Calculated properties

Task: estimate the revPBE result for stibnite antimony sulfide (remark: it relaxed far from the starting structure).
Answer: unit cell volume (Z = 4) 688.0 Å³

Task: estimate the DFT (PBEsol) result for Nb4CoPt3Al4 (Pm).
Answer: volume of the unit cell (Z = 1) 182.9 Å³

Q: What does DFT-LDA give for cubic EuF2 (europium(II) fluoride) (Fm-3m)?
A: The unit cell volume (Z = 4) is 181.3 Å³.

Q: What does r2SCAN meta-GGA give for monoclinic As4 Hf1 Ni2 Pd2 Ti2 (Pm)?
A: The unit cell volume (11 atoms) is 177.0 Å³ and the volume per atom is 16.09 Å³.

Task: estimate the r2SCAN+U+rVV10 result for cubic Cl6 Ni1 Pb1 Rb2 (Fm-3m).
Answer: conventional cell volume 1121 Å³ and number of formula units Z 4

Q: What does vdW-DF3-opt2 give for tetragonal N1 Nb1 O2 Sr1 (P4/mmm)?
A: The unit cell volume is 66.19 Å³ and the number of atoms in the cell is 5.

Task: estimate the DFT (PBE) result for Nb8VRu4Sn (I4/mcm).
Answer: unit cell volume (56 atoms) 962.1 Å³

Q: What does r2SCAN meta-GGA give for Mg5(PO4)3F (P63/m)?
A: The unit cell volume (42 atoms) is 430.5 Å³.

Q: What does r2SCAN meta-GGA give for Pr6Fe13In (I4/mcm)?
A: The cell volume (Z = 4) is 1590 Å³.

Q: What does DFT (PBEsol) give for tetragonal Al2 Ir2 La1 (P4/nmm)?
A: The cell volume V (Z = 2) is 185.4 Å³ and the volume per atom is 18.54 Å³.

Task: estimate the vdW-DF3-opt2 result for α-molybdenum ditelluride.
Answer: unit cell volume 151.1 Å³ and number of atoms in the cell 6

Q: What does r2SCAN meta-GGA give for trigonal Al1 Fe4 Mn3 Si2 V2 (P-3m1)?
A: The cell volume (12 atoms) is 131.5 Å³.

Task: estimate the DFT (PBEsol) result for hexagonal Al2 Ti1 (P6/mmm).
Answer: unit cell volume 47.31 Å³, number of formula units Z 1 and volume per atom 15.77 Å³

Task: estimate the r2SCAN meta-GGA result for Mg4Au3Sn (R-3m).
Answer: unit cell volume (hexagonal axes, Z = 3) 448.4 Å³

Task: estimate the BLYP result for tetragonal Bi3 Ga2 In1 (I-4m2).
Answer: cell volume (12 atoms) 465.6 Å³

Q: What does r2SCAN meta-GGA give for orthorhombic Cr1 Ir1 (Pnma)?
A: The unit cell volume (8 atoms) is 108.4 Å³ and the volume per atom is 13.55 Å³.

Q: What does r2SCAN+rVV10 give for orthorhombic Sc2 Te1 Y1 (Cmcm)?
A: The volume of the unit cell (16 atoms) is 405.6 Å³.

Task: estimate the r2SCAN meta-GGA result for tetragonal In1 Ni2 Zr2 (P4/mbm).
Answer: cell volume (10 atoms) 171.2 Å³ and volume per atom 17.12 Å³

Q: What does DFT (PBEsol) give for monoclinic Co1 Sc1 Si2 Ti1 (C2/m)?
A: The cell volume is 290.9 Å³ and the number of atoms in the cell is 20.

Task: estimate the r2SCAN meta-GGA result for orthorhombic Ge2 Pd1 Pt3 (Pmc21).
Answer: volume of the unit cell 186.5 Å³ and number of formula units Z 2

Q: What does B3LYP give for perovskite potassium magnesium fluoride (Pm-3m)?
A: The cell volume V is 65.05 Å³, the number of formula units Z is 1 and the volume per atom is 13.01 Å³.

Q: What does r2SCAN+D4 give for RhTeI (P21/m)?
A: The unit cell volume (Z = 2) is 169.0 Å³.

Task: estimate the r2SCAN+rVV10 result for ZnAl2S4 (R3m).
Answer: unit-cell volume (hexagonal axes) 406.6 Å³ and number of formula units Z 3

Task: estimate the r2SCAN meta-GGA result for Heusler Co2ZrSn (Fm-3m).
Answer: volume of the unit cell 245.4 Å³ and number of formula units Z 4

Q: What does OFR2 give for tetragonal Pd1 Si2 (I4/mmm)?
A: The cell volume V is 89.21 Å³ and the number of atoms in the cell is 6.

Task: estimate the r2SCAN meta-GGA result for BaSr5O6 (P-62m).
Answer: unit-cell volume 210.2 Å³, number of formula units Z 1 and volume per atom 17.52 Å³

Task: estimate the PET-OMat-S (machine-learned potential) result for hexagonal As3 Ni4 Zn1 (P-6m2).
Answer: unit cell volume (8 atoms) 114.0 Å³ and volume per atom 14.26 Å³

Q: What does PBE+D3(BJ) give for trigonal Mo1 S3 Te1 Zr1 (P3m1)?
A: The unit-cell volume (6 atoms) is 122.4 Å³.

Q: What does MS-B86bl give for rhombohedral Li3 S1 Se3 V1 (R3m)?
A: The unit cell volume (hexagonal axes) is 724.1 Å³ and the number of formula units Z is 3.

Q: What does r2SCAN+U give for LiNbO3-type gallium ferrite?
A: The unit cell volume (hexagonal axes, Z = 6) is 297.6 Å³.

Q: What does PET-OMat-S (machine-learned potential) give for orthorhombic Co4 La3 Lu1 Sn2 (Amm2)?
A: The cell volume (20 atoms) is 431.3 Å³.

Task: estimate the r2SCAN+rVV10 result for orthorhombic O7 Pd1 Ta2 (P21212).
Answer: unit cell volume 911.2 Å³ and number of formula units Z 8